DFT results

Task: estimate the HSE12 result for Ir4NiPd3Si4 in I-42m.
Answer: unit cell volume 326.7 Å³, number of formula units Z 2 and volume per atom 13.61 Å³

Task: estimate the DFT-r2SCAN result for RuB$_{2}$ in Pmmn.
Answer: cell volume V (6 atoms) 53.76 Å³

Q: What does r2SCAN+rVV10 give for C15H14Br2O4 in P-1?
A: The conventional cell volume is 712.6 Å³ and the number of formula units Z is 2.

Task: estimate the DFT-PBEsol result for CdFeRhSc in F$\bar{4}$3m.
Answer: volume of the conventional unit cell 249.8 Å³ and number of formula units Z 4

Task: estimate the DFT-HSE06 result for Cd$_{3}$Hg$_{2}$S$_{3}$Te$_{2}$ in R3m.
Answer: unit cell volume (hexagonal axes) 879.8 Å³, number of formula units Z 3 and volume per atom 29.33 Å³

Q: What does DFT (LDA) give for GaAuNb in P$\bar{6}$m2?
A: The unit-cell volume is 48.42 Å³ and the number of atoms in the cell is 3.

Q: What does r2SCAN+rVV10 give for Si$_{2}$H$_{2}$Te in Cmcm?
A: The unit-cell volume is 415.0 Å³ and the number of formula units Z is 4.

Q: What does DFT-r2SCAN give for Ti$_{2}$CrO$_{5}$ in C2/c?
A: The conventional cell volume is 332.2 Å³ and the number of atoms in the cell is 32.

Task: estimate the DFT-r2SCAN result for Ba3Si6O12N2 in Cm.
Answer: unit-cell volume (Z = 2) 677.1 Å³ and volume per atom 14.72 Å³

Q: What does rev-vdW-DF2 give for AlIn$_{2}$As$_{3}$ in I$\bar{4}$m2?
A: The unit cell volume is 328.4 Å³, the number of formula units Z is 2 and the volume per atom is 27.37 Å³.

Q: What does DFT-PBEsol give for SbRh3 in Pm-3m?
A: The unit cell volume (Z = 1) is 59.55 Å³.

Q: What does DFT-PBEsol give for CuGeF$_{6}$ in R$\bar{3}$?
A: The unit cell volume (hexagonal axes, 24 atoms) is 286.4 Å³.

Q: What does MACE-MPA-0 (machine-learned potential) give for PtLaSi in I4$_{1}$md?
A: The cell volume is 271.4 Å³ and the number of atoms in the cell is 12.

Task: estimate the DFT-r2SCAN result for CoNiH₂ in Pmma.
Answer: volume of the conventional unit cell (8 atoms) 50.72 Å³ and volume per atom 6.340 Å³

Task: estimate the DFT-r2SCAN result for ordered Ta$_{0.5}$Nb$_{1.5}$AsN in Cm.
Answer: cell volume V 225.2 Å³ and number of atoms in the cell 16

Q: What does DFT-r2SCAN give for SnGeSi in Imm2?
A: The unit cell volume (Z = 4) is 306.8 Å³ and the volume per atom is 25.57 Å³.

Q: What does SevenNet-0 (machine-learned potential) give for ordered Cd$_{0.25}$Hg$_{0.25}$Zn$_{0.5}$Te in R3m?
A: The unit-cell volume (hexagonal axes, 24 atoms) is 789.6 Å³.

Task: estimate the DFT-r2SCAN result for Ti$_{4}$HfC$_{2}$N$_{3}$ in C2/m.
Answer: volume of the unit cell (Z = 2) 204.7 Å³ and volume per atom 10.24 Å³

Q: What does DFT-PBEsol give for Ge$_{2}$N$_{2}$O in Cmc2$_{1}$?
A: The unit cell volume (Z = 4) is 279.4 Å³.

Q: What does DFT-r2SCAN give for Al in Fm$\bar{3}$m?
A: The unit cell volume (4 atoms) is 63.73 Å³.

Q: What does r2SCANh give for Cu$_{3}$Bi$_{2}$Cs$_{3}$S$_{6}$ in P2$_{1}$/c?
A: The unit cell volume (56 atoms) is 1528 Å³.

Q: What does DFT (LDA) give for MgZrIrAl in F-43m?
A: The unit-cell volume (Z = 4) is 256.3 Å³ and the volume per atom is 16.02 Å³.

Task: estimate the DFT-r2SCAN result for PdNa$_{32}$O$_{15}$ in P4/mmm.
Answer: unit-cell volume 695.5 Å³ and number of formula units Z 1

Q: What does DFT-r2SCAN give for Cu3Au-type Ir$_{3}$Sc?
A: The unit cell volume (4 atoms) is 60.55 Å³.